Calculated properties

Formula & Space group & Theory & Wavelength at the reflectance minimum [nm] & Reflectance at the dip [%] \\
\hline
CoSc₆P₂ & P6̄2m & r2SCAN & 430 & 35 \\
ZnAgCaSr & Amm2 & r2SCAN & 480 & 60 \\
AlCa₂Si₃ & Imm2 & r2SCAN & 510 & 37 \\
Sr₃Ge₅ & P6̄2m & r2SCAN & 740 & 38 \\
eta-Fe₂Ti₄O & - & r2SCAN & 550 & 51 \\
Ga₃Rh₄Sc₂ & C2/m & r2SCAN & 460 & 44 \\
WPaK₂O₆ & Fm3̄m & r2SCAN & 600 & 6 \\
IrMn₂Cr & P4/mmm & r2SCAN & 480 & 48 \\
Y3Pd5Ag & P63/mcm & r2SCAN & 510 & 36 \\
Al₂Sr₂Si & C2/m & r2SCAN & 440 & 40 \\
NiFe₃ & P4/mmm & r2SCAN & 560 & 53 \\
Sc2IrGa & Fm-3m & r2SCAN & 530 & 29 \\